DFT results

Calculations on trigonal Ga2Pt2LaCa (P-3m1, #164) with r²SCAN yield an energy above the hull (EAH) of 37 meV/atom, a cohesive energy of 4.86 eV per atom, a D(EF) of 0.61 per eV per atom, a bare Sommerfeld coefficient of 8.70 mJ/(mol K²), a ρ_calc of 9.02 g cm⁻³ and a spin-orbit-corrected formation energy per atom of -1.006 eV per atom.
Calculations on orthorhombic AlZn2Au3 (Cmmm, #65) with r²SCAN yield an energy above the hull (EAH) of 39 meV/atom, a cohesive energy of 3.05 eV per atom, a D(EF) of 0.20 per eV per atom, a bare Sommerfeld coefficient of 2.88 mJ/(mol K²), a ρ_calc of 13.17 g cm⁻³ and a spin-orbit-corrected formation energy per atom of -0.266 eV per atom.
Calculations on orthorhombic RhCo2W (Cmcm, #63) with r²SCAN yield an energy above the hull (EAH) of 64 meV/atom, a cohesive energy of 5.75 eV per atom, a D(EF) of 0.51 per eV per atom, a bare Sommerfeld coefficient of 4.80 mJ/(mol K²), a ρ_calc of 13.45 g cm⁻³ and a spin-orbit-corrected formation energy per atom of -0.029 eV per atom.
With r²SCAN+U, we obtain for NaNi(NO3)2 (R-3) an energy above the hull (EAH) of 163 meV/atom, a D(EF) of 0.28 per eV per atom, a bare Sommerfeld coefficient of 6.7 mJ/(mol K²) and a ρ_calc of 3.24 g cm⁻³.
Calculations on trigonal Al2V3TiC2 (P3m1, #156) with r²SCAN yield an energy above the hull (EAH) of 5 meV/atom, a cohesive energy of 5.77 eV per atom, a D(EF) of 0.52 per eV per atom, a bare Sommerfeld coefficient of 9.76 mJ/(mol K²) and a ρ_calc of 4.71 g cm⁻³.
Calculations on the (111) surface of CrIr3 (Pm-3m) (8.7 Å film) with PBEsol+DMFT yield a γel of 19.404 mJ/(mol K²).
With r²SCAN, we obtain for orthorhombic FeMoWB2 (Imm2, #44) an energy above the hull (EAH) of 26 meV/atom, a cohesive energy of 6.52 eV per atom, a D(EF) of 0.39 per eV per atom, a bare Sommerfeld coefficient of 4.60 mJ/(mol K²), a ρ_calc of 11.47 g cm⁻³ and a spin-orbit-corrected formation energy per atom of -0.380 eV per atom.
Calculations on tetragonal Zn2TiSi (P4/mmm, #123) with PBEsol+DMFT yield a γel of 3.048 mJ/(mol K²).
Calculations on pyroxmangite (manganese metasilicate) (MnSiO3) with r²SCAN+U, quasi-harmonic to first order, at constant pressure, with the electrons' part, if any yield a heat capacity at constant pressure at 300 K (r2SCAN+U) of 86.0 J/(mol K). Experiment gives MnSiO3 (rhodonite, P-1) a heat capacity of 86.4 J/(mol K) (298.15 K).
With r²SCAN, we obtain for tetragonal PdCo2Y5 (I4/mcm, #140) an energy above the hull (EAH) of 36 meV/atom, a cohesive energy of 4.53 eV per atom, a D(EF) of 0.79 per eV per atom, a bare Sommerfeld coefficient of 14.96 mJ/(mol K²) and a ρ_calc of 5.90 g cm⁻³.
With GGA-PBEsol, we obtain for Li3ScPd4 (Im-3m) an αV/3 (300 K) of 16.31 ppm/°C, a Grüneisen constant γ at 300 K of 1.792, an isobaric heat capacity at 300 K of 182.72 J/(mol K) and an entropy S at T = 298.15 K of 239.84 J/(mol K).
With r²SCAN, we obtain for cubic PtFe2 (Fd-3m, #227) an energy above the hull (EAH) of 90 meV/atom, a cohesive energy of 5.17 eV per atom, a D(EF) of 0.47 per eV per atom, a bare Sommerfeld coefficient of 3.30 mJ/(mol K²), a ρ_calc of 13.1 g cm⁻³ and a spin-orbit-corrected formation energy per atom of -0.151 eV per atom.
Calculations on cubic W3Ta (Fm-3m, #225) with r²SCAN yield an energy above the hull (EAH) of 6 meV/atom, a cohesive energy of 8.06 eV per atom, a D(EF) of 0.40 per eV per atom, a bare Sommerfeld coefficient of 3.76 mJ/(mol K²), a ρ_calc of 18.65 g cm⁻³ and a spin-orbit-corrected formation energy per atom of -0.090 eV per atom.
Calculations on trigonal PdCu2Te6 (P-31m, #162) with r²SCAN+rVV10 yield an energy above the hull (EAH) of 21 meV/atom, a cohesive energy of 3.21 eV per atom, a D(EF) of 0.49 per eV per atom, a bare Sommerfeld coefficient of 10.44 mJ/(mol K²), a ρ_calc of 7.79 g cm⁻³ and a spin-orbit-corrected formation energy per atom of -0.127 eV per atom.
Calculations on rhombohedral TlSiP (R3m, #160) with PET-OMAD-S (machine-learned potential) yield an entropy S at T = 298.15 K of 97.62 J/(mol K).
Calculations on orthorhombic PtSiS (Pca21, #29) with r²SCAN yield a vibrational entropy at 50 K of 4.2 J/(mol K), a vibrational entropy at 100 K of 17.1 J/(mol K), a vibrational entropy at 200 K of 45.9 J/(mol K), a vibrational entropy at 298 K of 69.3 J/(mol K), a vibrational entropy at 600 K of 117.3 J/(mol K) and a vibrational entropy at 1000 K of 154.5 J/(mol K).
With r²SCAN, we obtain for cubic Ir4Mg8B (Fd-3m, #227) an energy above the hull (EAH) of 15 meV/atom, a cohesive energy of 4.14 eV per atom, a D(EF) of 0.36 per eV per atom, a bare Sommerfeld coefficient of 11.0 mJ/(mol K²), a ρ_calc of 7.20 g cm⁻³ and a spin-orbit-corrected formation energy per atom of -0.397 eV per atom.
Calculations on tetragonal Ga12TiSc3 (P4/mmm, #123) with r²SCAN yield an energy above the hull (EAH) of 16 meV/atom, a cohesive energy of 3.65 eV per atom, a D(EF) of 0.40 per eV per atom, a bare Sommerfeld coefficient of 15.0 mJ/(mol K²) and a ρ_calc of 6.41 g cm⁻³.
Calculations on GaV2C MAX phase (under biaxial strain of +2% in the (0001) plane) with PBEsol+DMFT yield a γel of 6.508 mJ/(mol K²).
With r²SCAN, we obtain for orthorhombic AuY2S (Cmcm, #63) an energy above the hull (EAH) of 5 meV/atom, a cohesive energy of 5.26 eV per atom, a D(EF) of 0.47 per eV per atom, a bare Sommerfeld coefficient of 4.44 mJ/(mol K²), a ρ_calc of 7.41 g cm⁻³ and a spin-orbit-corrected formation energy per atom of -1.628 eV per atom.
With PBEsol+DMFT, we obtain for orthorhombic ordered Ta0.5Nb0.5Co3 (Pmm2, #25) a γel of 32.492 mJ/(mol K²).
With PBEsol+DMFT, we obtain for the orthorhombic AlCu3Ti2 (010) surface (Cmmm, #65) (12.7 Å thick film) a γel of 25.446 mJ/(mol K²).
With r²SCAN, we obtain for 6H-Ru2LuBa3O9 a constant-volume heat capacity at 50 K of 74 J/(mol K), a constant-volume heat capacity at 100 K of 159 J/(mol K), a constant-volume heat capacity at 200 K of 258 J/(mol K), a constant-volume heat capacity at 298 K of 306 J/(mol K), a constant-volume heat capacity at 600 K of 354 J/(mol K) and a constant-volume heat capacity at 1000 K of 366 J/(mol K).
With r²SCAN, we obtain for tetragonal AlGaCr (P42/mmc, #131) an energy above the hull (EAH) of 111 meV/atom, a cohesive energy of 3.37 eV per atom, a D(EF) of 0.48 per eV per atom, a bare Sommerfeld coefficient of 3.42 mJ/(mol K²) and a ρ_calc of 4.79 g cm⁻³.
Calculations on monoclinic BiLa4As2Te (P2/m, #10) with r²SCAN+rVV10 yield an energy above the hull (EAH) of 9 meV/atom, a cohesive energy of 5.25 eV per atom, a D(EF) of 0.30 per eV per atom, a bare Sommerfeld coefficient of 5.68 mJ/(mol K²), a ρ_calc of 6.74 g cm⁻³ and a spin-orbit-corrected formation energy per atom of -1.737 eV per atom.
Calculations on tetragonal NiFe2B2 (P4/mbm, #127) with PBEsol+DMFT yield a γel of 34.930 mJ/(mol K²).
Calculations on orthorhombic CaSr2Ba3 (Cmmm, #65) with r²SCAN yield a cohesive energy of 1.96 eV per atom, a D(EF) of 1.04 per eV per atom, a bare Sommerfeld coefficient of 14.76 mJ/(mol K²) and a ρ_calc of 2.97 g cm⁻³.
With r²SCAN+rVV10, we obtain for tetragonal ordered CdTe0.25Se0.5S0.25 (I-42m, #121) a vibrational entropy at 50 K of 17.2 J/(mol K), a vibrational entropy at 100 K of 37.6 J/(mol K), a vibrational entropy at 200 K of 66.4 J/(mol K), a vibrational entropy at 298 K of 85.0 J/(mol K), a vibrational entropy at 600 K of 119.2 J/(mol K) and a vibrational entropy at 1000 K of 144.4 J/(mol K).
With GGA-PBEsol, we obtain for rhombohedral cobalt aluminide (CoAl) (R-3m, #166) an αV/3 (300 K) of 9.195 ppm/°C, a Grüneisen constant γ at 300 K of 1.676, an isobaric heat capacity at 300 K of 43.92 J/(mol K) and an entropy S at T = 298.15 K of 42.68 J/(mol K). When CoAl (cubic, Pm-3m) is measured, the standard entropy is 54.4 J/(mol K) (298 K).
With r²SCAN, we obtain for Mg3CaO4 (Pmmm) a lowest optical phonon frequency at Γ (imaginary shown as negative) of 138.3 cm-1, an αV/3 (300 K) of 12.12 ppm/°C, a Grüneisen constant γ at 300 K of 1.790, an isobaric heat capacity at 300 K of 158.00 J/(mol K) and an entropy S at T = 298.15 K of 130.32 J/(mol K).
With r²SCAN, we obtain for tetragonal CdPdTi (P4/nmm, #129) an energy above the hull (EAH) of 0.0 meV/atom, a cohesive energy of 3.71 eV per atom, a D(EF) of 0.62 per eV per atom, a bare Sommerfeld coefficient of 4.38 mJ/(mol K²) and a ρ_calc of 8.57 g cm⁻³.
Calculations on Sc3Pd2AuIn3 (P-62m) with r²SCAN yield an energy above the hull (EAH) of 33 meV/atom, a cohesive energy of 4.21 eV per atom, a D(EF) of 0.42 per eV per atom, a bare Sommerfeld coefficient of 9.00 mJ/(mol K²), a ρ_calc of 8.33 g cm⁻³ and a spin-orbit-corrected formation energy per atom of -0.782 eV per atom.